Computed values

* ScSCl (Pmmn): DFT-r2SCAN electronic permittivity 4.92
* WVCsO6 (P1): DFT-r2SCAN electronic permittivity 4.96, lowest optical vibration 41 cm⁻¹, highest vibration at Γ, with the longitudinal shift 971 cm⁻¹, largest principal Born charge of V 9.50 e, largest principal refractive index 2.28
* RbICl (I4/mmm): DFT-r2SCAN electronic permittivity 3.24
* lanthanum oxytelluride (I4/mmm): DFT-r2SCAN electronic permittivity 6.17, lowest optical vibration 72 cm⁻¹, top vibration frequency 522 cm⁻¹
* Zn3Li4Na3Cl13 (P63): DFT-PBEsol electronic permittivity 2.68, lowest optical vibration at Γ 32 cm⁻¹, highest vibration at Γ, with the longitudinal shift 436 cm⁻¹, mean frequency of the polar vibrations 97 cm⁻¹
* Ruddlesden–Popper Zr2Ba3O7: DFT-r2SCAN electronic permittivity 4.27, lowest optical vibration at Γ 67 cm⁻¹, highest vibration at Γ, with the longitudinal shift 678 cm⁻¹, lowest polar vibration 106 cm⁻¹, static birefringence 1.80
* LuRb2CsF6 (Fm-3m): DFT-r2SCAN electronic permittivity 1.99, lowest optical vibration at Γ -104 cm⁻¹, highest vibration at Γ, with the longitudinal shift 515 cm⁻¹
* trirutile zinc tantalate: DFT-r2SCAN electronic permittivity 5.10, lowest optical vibration at Γ 28 cm⁻¹, highest vibration at Γ, with the longitudinal shift 890 cm⁻¹
* ZnHf(CN2)3 (P-6c2): DFT-r2SCAN electronic permittivity 4.21, lowest optical vibration at Γ -48 cm⁻¹, highest vibration at Γ, with the longitudinal shift 2284 cm⁻¹
* AcNaS2 (R-3m): DFT-r2SCAN electronic permittivity 4.46, lowest optical vibration 99 cm⁻¹, highest vibration at Γ, with the longitudinal shift 285 cm⁻¹, frequency of Na in step with its own copies 131 cm⁻¹
* Y2O6C4 (C2/m): DFT-r2SCAN electronic permittivity 3.42
* MgHg2Cd2Te5 (I-4m2): DFT-r2SCAN electronic permittivity 8.89, lowest optical vibration at Γ 18 cm⁻¹, highest vibration at Γ, with the longitudinal shift 275 cm⁻¹